Within r²SCAN, CaZr₃N₄ [P6₃/mmc] is found to have a C11 of 419 GPa, a C12 of 115 GPa, a C13 of 106 GPa, a C33 of 410 GPa and a C44 of 128 GPa.
MgCdO₂ [Pmmn] was studied in PBEsol, where its lowest q = 0 optical phonon frequency ν_opt (minus sign if imaginary) equals 94.00 cm-1, its mean electronic dielectric constant ε∞ equals 4.832, its mean phonon thermal conductivity κph at a temperature of 300 K equals 6.549 W m-1 K-1, its isotropic average of the lattice thermal conductivity tensor at 300 K in the absence of isotopic disorder equals 6.606 W m-1 K-1 and its direction-averaged n(0) equals 2.198.